DFT results

At the HSE level, ScCuSeS [#8] shows a Hill-averaged shear modulus G_H of 33.81 GPa, a polycrystalline Young's modulus (Hill) of 88.32 GPa, a mixing enthalpy with respect to P3m1 ScCuSe₂ and P3m1 ScCuS₂ of 6.073 meV per atom, a Poisson's ratio from the Hill-averaged bulk and shear moduli of 0.306, a longitudinal sound speed in the polycrystalline material of 5.114 km s⁻¹ and an aggregate shear-wave velocity V_S of 2.704 km s⁻¹.
According to r2SCAN with spin–orbit coupling, electrons in the conduction band of Cs₃ReO₅ [#63] has a S (300 K, doping 1e+18 cm⁻³) of -633 μV K⁻¹, a S (300 K, doping 1e+19 cm⁻³) of -436 μV K⁻¹, a S (300 K, doping 1e+20 cm⁻³) of -245 μV K⁻¹ and a S (300 K, doping 1e+21 cm⁻³) of -77 μV K⁻¹.
According to r2SCAN+rVV10, against HSE06's band edges, manganese replacing indium (Mn(In)) in ordered CuIn₀.₅Al₀.₅Te₂ [#82] has an acceptor level above the VBM of 0.13 eV and an energy separation between the deepest defect level and the nearest band edge of 0.13 eV.
At the HSE12 level, selenium replacing tellurium (Se(Te)) in Ag₃GaTe₄ [#121] (1 in 16) shows a density of states within about 0.4 eV of the Fermi energy of 0.503 states/eV per atom.